Computed values

Q: What does r²SCAN give for non-crystalline Co–Mo–B (81 at.% Co, 9 at.% Mo and 10 at.% B) (remark: a learned potential made the glass)?
A: The density is 8.84 g/cm³.

Q: What does revTPSS give for intermetallic Mn₃Ni in I4/mmm?
A: The density is 8.43 g/cm³ and the states at Fermi level is 0.76 per eV per atom.